Computed values

Sr2Pd4As2BiP [P4mm] was studied in DFT-PBE, where its unit cell volume (10 atoms) equals 213.8 Å³.
Within PBE+U, GdV6Ge4Si2 [P6/mmm] is found to have a unit-cell volume of 199.9 Å³, a number of atoms in the cell of 13 and a volume per atom of 15.38 Å³.
Within DFT-PBEsol, InGa2BN4 [R3m] is found to have a conventional cell volume (hexagonal axes) of 263.1 Å³ and a number of formula units Z of 3.
Ba2PdPt3Al4 [P-4m2] was studied in DFT-r2SCAN, where its unit-cell volume (Z = 1) equals 210.6 Å³ and its volume per atom equals 21.06 Å³.
cristobalite-type AlPO4 [I-4] was studied in DFT-PBE, where its unit cell volume equals 193.2 Å³, its number of formula units Z equals 2 and its volume per atom equals 16.10 Å³.
t-ZrO2 was studied in DFT (LDA), where its volume of the conventional unit cell (6 atoms) equals 64.59 Å³.
Within PET-OMat-S (machine-learned potential), L11 PtCo [R-3m] is found to have a volume of the conventional unit cell (hexagonal axes) of 81.47 Å³ and a number of atoms in the cell of 6.
Within DFT-r2SCAN, wurtzite BeSe [P63mc] is found to have a unit cell volume (4 atoms) of 68.88 Å³.